DFT results

1T-Li2NiO2 by r²SCAN → unit cell volume (5 atoms) 41.32 Å³
perfluoromethane [C2/c] by r²SCAN+D3(BJ) (remark: doubtful) → unit cell volume 252.8 Å³, number of formula units Z 4
SrCaTiPtO6 [I-4] by r²SCAN → unit cell volume (Z = 2) 235.1 Å³
PdPtNi6 [P4/mmm] by PET-OMat-S (machine-learned potential) → unit cell volume (8 atoms) 96.44 Å³
Na2SnGeBr6 [R3] by r²SCAN+rVV10 → unit cell volume (hexagonal axes, 30 atoms) 959.1 Å³
Sr2BiNbO6 [P4/mmm] by PBE → unit cell volume (10 atoms) 155.7 Å³
Mg3MnO4 [Cmmm] by r²SCAN+U → unit cell volume (Z = 2) 156.0 Å³, volume per atom 9.750 Å³
barium triselenide [Cmcm] by PBEsol → unit cell volume 513.5 Å³, number of atoms in the cell 16
α-LiSiON by r²SCAN → unit cell volume (16 atoms) 156.3 Å³
Zr2VS4Se2 [Cm] by r²SCAN+D3(BJ) → unit cell volume 390.5 Å³, number of formula units Z 2
Ti12O23(O2) [Cm] by r²SCAN → unit cell volume (Z = 2) 826.6 Å³, volume per atom 11.17 Å³
C40 tantalum disilicide by PBEsol → unit cell volume (Z = 3) 128.9 Å³, volume per atom 14.32 Å³